Calculated properties

Compound & Symmetry & Case & Method & Electronic heat capacity coefficient γ [mJ/(mol K²)] \\
\hline
Mg$_2$PbTi & #12 & - & PBEsol+DMFT & 11.464 \\
Al$_9$Ni$_2$Sr & #191 & - & PBEsol+DMFT & 9.60 \\
Ni$_7$Zn$_3$ & #12 & (010) face, film thickness 3.6 Å & PBEsol+DMFT & 136.5 \\
CoFeGeV & #216 & constrained to the VFeCoSi lattice & PBEsol+DMFT & 42.12 \\
Nb$_2$V & #139 & - & PBEsol+DMFT & 13.830 \\
Al$_5$Pd$_3$Ru$_3$Sn & #35 & +0.5% (001) biaxial strain & PBEsol+DMFT & 6.12 \\
ZrNi2In3 & P6/mmm & - & PBEsol+DMFT & 8.100 \\
CaGe$_3$Rh & #107 & - & PBEsol+DMFT & 4.110 \\
Mn$_3$Mo & #71 & -2.4% (001) biaxial strain & PBEsol+DMFT & 54.68 \\
MgPt$_3$Ti$_2$ & #123 & - & PBEsol+DMFT & 16.644 \\
CoLaSi & #129 & - & PBEsol+DMFT & 12.258 \\
CN$_3$Nb$_2$Ti$_2$ & #99 & - & PBEsol+DMFT & 8.640 \\
AgAl$_2$Ti & #99 & - & PBEsol+DMFT & 5.648 \\
Co$_2$CuNi$_3$ & #164 & (0001) face, film thickness 6.1 Å & PBEsol+DMFT & 157.26 \\
NiAs-type cobalt monoantimonide (CoSb) & #194 & - & PBEsol+DMFT & 3.874 \\
Sc2Mn2Al & Immm & - & PBEsol+DMFT & 19.955 \\